DFT results

DFT-PBE gives trigonal HfZrNbN3 (P3m1) a unit cell volume (6 atoms) of 69.34 Å³.

DFT-HSE06 predicts that Sc2HfO (P63/mmc) has a cell volume of 137.7 Å³ and a number of atoms in the cell of 8.

DFT-r2SCAN predicts that cubic TiO2 (titanium dioxide) (Fd-3m) has a volume of the unit cell (48 atoms) of 587.4 Å³.

PBE+D3(BJ) gives α-zirconium nitride iodide (Pmmn) a unit cell volume (6 atoms) of 143.4 Å³ and a volume per atom of 23.91 Å³.

DFT-PBE gives hexagonal MoPt3 (P63/mmc) a volume of the unit cell (8 atoms) of 124.4 Å³ and a volume per atom of 15.55 Å³.

rev-vdW-DF2 gives orthorhombic Rb2Pd3Se4 (Fmmm) a unit cell volume of 969.2 Å³ and a number of atoms in the cell of 36.

mBEEF predicts that MgAgScSe3 (Cm) has a volume of the conventional unit cell (12 atoms) of 332.1 Å³ and a volume per atom of 27.68 Å³.

DFT-r2SCAN gives WIrO4 (Cmmm) a volume of the unit cell of 133.7 Å³ and a number of formula units Z of 2.